Computed values

With SevenNet-l3i5 (machine-learned potential), we obtain for Al₂SiGeO₆ (#157) a cell volume of 117.3 Å³, a number of formula units Z of 1 and a volume per atom of 11.73 Å³.
Calculations on LiHfNO (#59) with HSE06 yield a conventional cell volume (Z = 2) of 84.52 Å³.
Calculations on V2CdC (P63/mmc) with r²SCAN yield a cell volume V of 105.4 Å³, a number of formula units Z of 2 and a volume per atom of 13.18 Å³.
Calculations on Ca₅Rh (#62) with r²SCAN yield a unit cell volume of 824.9 Å³, a number of atoms in the cell of 24 and a volume per atom of 34.37 Å³.
With PBEsol, we obtain for KAcTe₂ (#166) a unit cell volume (hexagonal axes) of 480.1 Å³ and a number of atoms in the cell of 12.
Calculations on TaNbV (Imma) with PBEsol yield a conventional cell volume (Z = 4) of 196.3 Å³.
With rev-vdW-DF2, we obtain for Tl₂CaSe₂ (#72) a unit cell volume of 640.6 Å³, a number of formula units Z of 4 and a volume per atom of 32.03 Å³.
Calculations on alpha-SnS with r2SCAN+rVV10 yield a unit cell volume (8 atoms) of 196.5 Å³ and a volume per atom of 24.56 Å³.